Task: estimate the r²SCAN+U and HSE06 result for BaMo(PO₄)₂ (P1̄).
Answer: low-frequency dielectric constant 11.0

Task: estimate the r2SCAN result for Ca2Cu3Zn4 (Fmmm).
Answer: mean atoms-in-molecules (AIM) basin volume for Ca 13.3 Å3, mean atoms-in-molecules (AIM) basin volume for Cu 16.2 Å3 and mean atoms-in-molecules (AIM) basin volume for Zn 19.1 Å3

Q: What does r2SCAN give for NaVNiAs2 (I-4m2) (remark: without LO-TO splitting)?
A: The maximum zone-center phonon frequency (no LO-TO splitting) is 317 1/cm.

Q: What does r²SCAN+rVV10 shifted to the HSE06 gap give for C₁₈H₁₃Cl₂NO₂ (P1̄)?
A: The long-wavelength index of refraction is 1.84, the high-frequency dielectric constant is 3.38, the index of refraction at 589 nm is 1.91, the long-wavelength Δn is 0.376, the double refraction for 589 nm light is 0.449 and the constringence is 14.

Q: What does r2SCAN give for Sc₄NiRh₂Pd (R3̄m)?
A: The scandium 3d density of states at the Fermi energy per eV per scandium atom is 0.44, the nickel 3d density of states at the Fermi energy per eV per nickel atom is 0.56, the rhodium 4d density of states at the Fermi energy per eV per rhodium atom is 0.39 and the palladium 4d density of states at the Fermi energy per eV per palladium atom is 0.21.

Q: What does r²SCAN+rVV10 give for Fe-57 Mossbauer data on C₁₂H₁₄FeN₂O₂S₂ (P1̄)?
A: The Fe IS vs. α-Fe is -0.11 mm/s, the quadrupole splitting ΔE_Q of Fe is 0.73 mm/s, the principal EFG component V_zz at the Fe site is 4.32 ×10²¹ V/m² and the η_Q(Fe) is 0.24.

Task: estimate the r2SCAN result for La2YRh4As3 (P-4m2).
Answer: imaginary part of the interband dielectric function at 0.5 eV 26, imaginary part of the interband dielectric function at 0.75 eV 23, imaginary part of the interband dielectric function at 1 eV 27, imaginary part of the interband dielectric function at 1.25 eV 22, imaginary part of the interband dielectric function at 1.5 eV 16 and imaginary part of the interband dielectric function at 2 eV 19

Q: What does r²SCAN+rVV10 give for CuCoCr2Te6 (Pmm2)?
A: The formation enthalpy is -0.30 eV atom⁻¹.

Task: estimate the r2SCAN result for CuZnF₄ (C2/c) (at 300 K).
Answer: median phonon group velocity (heat-carrying modes, κ_max direction) 1.8 km s⁻¹ and median τ of heat-carrying phonons along the κ_max direction 3.7 ps

Q: What does r2SCAN give for KZrSbO5 (C2/c)?
A: The lowest zone-center optical phonon frequency (negative if imaginary) is 61.71 1/cm, the ε_∞ (isotropic average) is 3.543 and the mean long-wavelength refractive index is 1.882.

Task: estimate the r²SCAN+rVV10 result for aluminium monoselenide (P6₃mc) (at 600 K).
Answer: lattice contribution to the thermal conductivity 11 W/(m K), lattice thermal conductivity without isotope scattering 12 W/(m K), κ_L at 100 nm grain size 6.8 W/(m K), lattice contribution to the thermal diffusivity 6.7 mm²/s, volumetric heat capacity at constant volume 1.61 MJ/(m³ K) and heat-capacity-weighted relative anharmonic linewidth (% of phonon frequency) 1.5

Q: What does r2SCAN give for NbFe4Pd (F-43m)?
A: The real part of the relative permittivity at 633 nm is -0.69 and the imaginary part of the dielectric function at 633 nm is 27.